DFT results

* Y2Se2S (space group Cmcm, #63): r²SCAN energy above hull (E_hull) 13 meV per atom, atomization energy per atom 5.51 eV atom⁻¹, crystallographic density Dx 4.94 g/cc
* Gd(C2O4)Cl·3H2O (space group P21/c): r²SCAN+rVV10 mean Bader atomic volume of gadolinium 14.0 Å³, mean Bader atomic volume of hydrogen 2.0 Å³, mean Bader atomic volume of carbon 5.2 Å³, mean Bader atomic volume of oxygen 15.3 Å³, mean Bader atomic volume of chlorine 29.9 Å³
* defect chalcopyrite ZnGa2Se4 (space group I-4, #82), missing Zn atom (v_Zn), defect formation energy minimized over growth conditions: r²SCAN with HSE06 band edges defect formation enthalpy with the Fermi energy at midgap 0.75 eV
* Ba2PtGe3 (space group Fmmm, #69): r²SCAN average volume per atom 27.2 Å³ per atom
* Na2SeO4 (space group Fddd, #70), valence-band holes: r²SCAN + spin-orbit coupling (remark: The holes are so heavy that they may hop rather than move in bands, which the calculation assumes) Seebeck coefficient S at T = 600 K and doping concentration 1e+18 cm⁻³ 821 μV K⁻¹, Seebeck coefficient S at T = 600 K and doping concentration 1e+19 cm⁻³ 623 μV K⁻¹, Seebeck coefficient S at T = 600 K and doping concentration 1e+20 cm⁻³ 424 μV K⁻¹, Seebeck coefficient S at T = 600 K and doping concentration 1e+21 cm⁻³ 224 μV K⁻¹
* Y2IrSi (space group P2_1/m, #11): r²SCAN ε2^inter(3 eV) 10, ε2^inter(5 eV) 7.7
* forsterite (Mg2SiO4) (space group Pnma): r²SCAN pressure dependence ∂νi/∂P of the highest-frequency vibration 5.2 cm-1/GPa, Grüneisen constant of the highest-frequency vibration 0.68, minimum mode Grüneisen parameter for frequencies at or above 50 cm-1 0.03, elastic bulk modulus 130 GPa; vs observed: bulk modulus = 129 GPa (olivine, 298 K)
* FeSbTe (space group P2_1/c, #14): r²SCAN magnetization M 0.00 μ_B/atom
* Li3DySb2 (space group P-3m1, #164), missing Dy atom (v_Dy): HSE (remark: further charges may be stable; 4f levels left out) (0/-) level relative to the valence band maximum 0.00 eV, (0/-) level's depth below the conduction band minimum 0.12 eV, (-/2-) level relative to the valence band maximum 0.02 eV, (-/2-) level's depth below the conduction band minimum 0.10 eV, (2-/3-) level relative to the valence band maximum 0.04 eV, (2-/3-) level's depth below the conduction band minimum 0.08 eV
* Ac3FeAl2O9 (space group C2/m): r²SCAN+U largest atom-resolved magnetic moment 3.95 Bohr magnetons, saturation magnetisation μ_0M_s 0.00 T, energy by which FM order is favored over the best competing order -62 meV per magnetic atom
* Fe3Co4Ni5 (space group P2/m, #10), neutral missing Ni atom (v_Ni) (site 1 of 3), 24-atom supercell: PBEsol+DMFT largest local d moment surviving at long times in the paramagnet 2.407 Bohr magnetons, largest instantaneous d-shell magnetic moment 2.681 Bohr magnetons
* Sr2ZnPbTe4 (space group P2/m): GGA-PBEsol formation energy from the elements -0.89 eV atom⁻¹
* GaAl3N4 (space group Cm), N on Al's site, site 2a at 0.5 0 0.5, in the growth that favours it most: r²SCAN with HSE06 band edges (remark: further charges may be stable) formation energy E_f of the defect with charge +2 for a Fermi level at the top of the valence band 5.80 eV, formation energy E_f of the defect with charge +1 for a Fermi level at the top of the valence band 6.86 eV, formation energy E_f of the defect with charge 0 for a Fermi level at the top of the valence band 9.13 eV, formation energy E_f of the defect with charge -1 for a Fermi level at the top of the valence band 11.82 eV, formation energy E_f of the defect with charge -2 for a Fermi level at the top of the valence band 15.30 eV, formation energy E_f of the defect with charge -3 for a Fermi level at the top of the valence band 19.26 eV
* BaPd(PO4)2 (space group R-3): r²SCAN elastic modulus c15 3.9 GPa
* Ba2AgSi3 (space group Fddd, #70), substitutional B impurity at the Si site (B_Si), 16f site at (0.12, 0.47, 0.12), most favorable growth conditions for the defect: r²SCAN with HSE06 band edges (remark: further charges may be stable) defect formation enthalpy with the Fermi energy at midgap 1.55 eV
* Sr2CuGa (space group R3m): r²SCAN lattice parameter along the a axis 4.379 Å, unit-cell edge length c 24.29 Å, crystallographic density Dx 3.810 g/cc, average nearest-neighbor distance 2.889 Å